Computed values

## Co₂GaTaS₆ (space group I4̄m2)
r²SCAN+rVV10 results
unit cell volume: 1364 Å³
number of atoms in the cell: 80
volume per atom: 17.05 Å³

## Na4HgSb2 (space group R-3m)
PET-OMat-S (machine-learned potential) results
cell volume (hexagonal axes, Z = 3): 726.0 Å³

## FeNi₇ (space group Fm3̄m)
DFT (r2SCAN) results
unit cell volume: 342.0 Å³
number of formula units Z: 4

## Ga5AlAs3Sb3 (space group R3)
DFT-PBEsol results
conventional cell volume (hexagonal axes): 926.6 Å³
number of atoms in the cell: 36

## LaAlSn (space group P6̄m2)
MS1 results
cell volume V (Z = 1): 79.01 Å³

## beta′-TaRu
DFT (r2SCAN) results
unit cell volume: 31.44 Å³
number of formula units Z: 1

## Hf₂Si₃ (space group P2/m)
DFT (r2SCAN) results
unit-cell volume: 178.1 Å³
number of formula units Z: 2

## Na₅PaS₅ (space group C2/m)
DFT (r2SCAN) results
unit cell volume (22 atoms): 541.9 Å³

## ZrTaOs (space group Imma)
DFT (r2SCAN) results
cell volume V: 221.0 Å³
number of atoms in the cell: 12

## Mg₂Cd₃HgS₆ (space group P3m1)
PET-OMat-S (machine-learned potential) results
conventional cell volume (12 atoms): 302.9 Å³

## VW₂CN₂ (space group Amm2)
DFT (r2SCAN) results
volume of the conventional unit cell (12 atoms): 117.1 Å³
volume per atom: 9.759 Å³

## PbGeP₂ (space group P3m1)
r²SCAN+D3(BJ) results
unit cell volume (Z = 1): 108.6 Å³